DFT results

cubic La5Ru3Al2 (I213, cubic)
functional: DFT-r2SCAN
average linear thermal expansion coefficient at 300 K: 12.0 ppm/K
average linear CTE (300–1000 K): 12.3 ppm/K
direction-averaged linear thermal expansivity at 300 K from a full quasi-harmonic calculation: 12.9 ppm/K
average Gruneisen parameter at 300 K: 1.57
(∂P/∂T)_V at 300 K: 2.6 MPa/K
volumetric expansion from zero-point vibrations relative to the static lattice: 0.29 % of volume

orthorhombic ScNiGa2 (Cmcm, orthorhombic)
functional: DFT-r2SCAN
average linear thermal expansion coefficient at 300 K: 12.4 ppm/K
average linear CTE (300–1000 K): 13.0 ppm/K
direction-averaged linear thermal expansivity at 300 K from a full quasi-harmonic calculation: 13.2 ppm/K
average Gruneisen parameter at 300 K: 1.69
(∂P/∂T)_V at 300 K: 4.3 MPa/K
volumetric expansion from zero-point vibrations relative to the static lattice: 0.51 % of volume